First-principles data

crystal  space group  system  method  remark  result
In3Au  Pmm2  -  PBEsol  without LO-TO splitting  ω_max(Γ) 131 1/cm
ScNiGe3  Cmmm  -  r2SCAN  -  plasma frequency 3.99 eV; rms band velocity at the Fermi level 6.24 ×10⁵ m/s; λ × ρ0 20.9 ×10⁻¹⁶ Ω m²; ωp,min 2.42 eV; ωp,max 4.66 eV; ρ0λ along the best axis 15.5 ×10⁻¹⁶ Ω m²
Sn5PdCa3  P-62m  -  r2SCAN  -  imaginary part of the interband dielectric function at 3 eV 10; imaginary part of the interband dielectric function at 5 eV 5.9
P-43m Cu3TaS4(100) with a C2221 Y3TaO7(010) overlayer  -  -  r2SCAN+rVV10 with HSE06 band edges  -  VBO (film relative to the substrate) -2.38 eV; CBO (film relative to the substrate) -0.16 eV
SnCdGeO5  C2/c  -  PBEsol  -  volume per atom 12.8 A^3/atom
Rb2KCrI6  R-3  -  r2SCAN+U+rVV10  -  NV (300 K) 6.1e+19 cm^-3; splitting between the top valence band and the next same-spin band 0.02 eV; separation of the valence-band edges of the two spin channels 0.07 eV
PtPd3Y4  Pmm2  -  r2SCAN  -  Re(ε) at 633 nm -2.3; absorptive part ε2 of the complex permittivity for 633 nm light 14
C15H14F2O3S  P-1  -  r2SCAN+rVV10  -  average Bader volume per C atom 9.7 Å³; average Bader volume per H atom 6.4 Å³; average Bader volume per O atom 16.5 Å³; average Bader volume per S atom 5.4 Å³; average Bader volume per F atom 14.6 Å³
InAu4Sr2Ge3  P-4m2  -  r2SCAN  -  Au 5d PDOS per atom integrated over occupied states 9.6; centre of gravity of the occupied Au 5d states with respect to the Fermi energy -5.03 eV; In 5s PDOS per atom integrated over occupied states 1.4; centre of gravity of the occupied In 5s states with respect to the Fermi energy -5.61 eV; In 5p PDOS per atom integrated over occupied states 2.3; centre of gravity of the occupied In 5p states with respect to the Fermi energy -3.29 eV
AlGa2N2P  P63mc  -4.5% [1-100] uniaxial strain  r2SCAN+rVV10  -  a-axis lattice constant 3.283 Å; unit-cell edge length c 16.95 Å; volumetric mass density 4.595 g/cm³; average nearest-neighbor distance 1.976 Å; minimum first-shell distance around Ga 1.945 Å; maximum first-shell bond length around gallium 2.032 Å
Fe12Sb2O21  P2/c  -  r2SCAN+U  -  volumetric mass density 5.37 g/cm³; E_compound − E_competing phases 25 meV/atom
Sn2InTe3  C2/m  -  HSE06  -  density of states N(E) averaged over approximately EF ± 0.4 eV 0.306 states/eV per atom
Na2Pt3O8  C2/m  -  r2SCAN  -  energy above hull (E_hull) 14 meV/atom; cohesive energy of the solid 4.12 eV/atom; volumetric mass density 7.40 g/cm³; formation enthalpy with spin-orbit coupling -0.918 eV/atom
Pb4SSe3  P4/mmm  -  r2SCAN  -  wavenumber of the lowest-lying optical phonon at the Brillouin zone centre (negative if imaginary) -43.29 1/cm
cubic scandia  Ia-3  F-Si pair (F_O–Si_Sc)  HSE06  -  metastable (2+/+) level relative to the valence band maximum 4.93 eV; metastable (2+/+) level's depth below the conduction band minimum 0.77 eV; metastable (+/0) level relative to the valence band maximum 4.46 eV; metastable (+/0) level's depth below the conduction band minimum 1.24 eV; metastable (0/-) level relative to the valence band maximum 5.28 eV; metastable (0/-) level's depth below the conduction band minimum 0.41 eV
Al2GaZn2  C2/m  -  r2SCAN  -  free-carrier plasma energy without interband screening 9.98 eV; lowest principal unscreened plasma frequency 8.74 eV; ħω of the lowest plasmon 14.07 eV; plasmonic FOM (−Re ε/Im ε) at 633 nm 1.8; solar-weighted absorptance of an optically thick sample 11 %; luminous transmittance of a 10 nm thick film 10 %
high-pressure spodumene (AlLiSi2O6)  -  -  r2SCAN  -  n-type DOS effective mass 0.47 m_0; effective density of states in the conduction band at 300 K 8.1e+18 cm^-3; splitting between the lowest and second-lowest conduction bands 1.69 eV; effective mass (holes) 5.6 m_0; DOS effective mass m*_DOS (holes) 5.1 m_0; NV (300 K) 2.9e+20 cm^-3
Be4SO3  Amm2  biaxial ε∥ = +1%, (001) plane  PBEsol  -  wavenumber of the lowest-lying optical phonon at the Brillouin zone centre (negative if imaginary) 135.5 1/cm; average ε∞ 3.925; isotropically averaged refractive index n(λ → ∞) 1.981
H2Xe  I4/mmm  -  r2SCAN+rVV10  -  net magnetic moment μ 0.00 Bohr magnetons per atom
ZnPd5Mg4  P4/mmm  -  r2SCAN  -  Pd 4d projected DOS at the Fermi level (states/eV per Pd atom) 0.14; Zn 3d projected DOS at the Fermi level (states/eV per Zn atom) 0.007
Cu2HgSiTe3Se  Cm  -  r2SCAN+rVV10  -  elastic stiffness C46 -1.1 GPa
V4CoRh4  I4/mmm  -  r2SCAN  -  Curie temp. 124 K; MFA critical temperature Tc 211 K; Curie–Weiss temperature -80 K; magnon energy bandwidth 223 meV
Na6CdBr6Cl2  Fm-3m  -  r2SCAN+rVV10  -  n-type DOS effective mass 0.42 m_0; effective density of states in the conduction band at 300 K 6.9e+18 cm^-3; splitting between the lowest and second-lowest conduction bands 1.65 eV; effective mass (holes) 2.7 m_0; DOS effective mass m*_DOS (holes) 9.2 m_0; NV (300 K) 6.9e+20 cm^-3
Zn2Cu2La  I4/mmm  neutral vacancy on the Zn sublattice (V_Zn), periodic cell with 25 atoms  r2SCAN+D3(BJ)  -  density of states N(E) averaged over approximately EF ± 0.4 eV 0.572 states/eV per atom